Compound & Symmetry & System & Functional & Result \\
\hline
orthorhombic CdNb$_{15}$B$_{16}$ & Cmm2 & - & DFT-r2SCAN & bulk modulus 259 GPa \\
monoclinic GdNO$_5$H$_2$ & P2$_1$ & on the r2SCAN+rVV10 structure & CAM-B3LYP & computed least direct gap 8.90 eV \\
rhombohedral Y$_4$As$_3$ & R-3m & - & r²SCAN+rVV10 & computed band gap 0.0 eV \\
CuSbS2 & P-1 & - & r²SCAN+rVV10 & field gradient Vzz (Cu) 8.20 ×10²¹ V/m²; field gradient's asymmetry (Cu) 0.68; quadrupole coupling size (Cu) 43.6 MHz; highest NQR line (Cu) 23.4 MHz; field gradient Vzz (Sb) -20.7 ×10²¹ V/m²; field gradient's asymmetry (Sb) 0.41 \\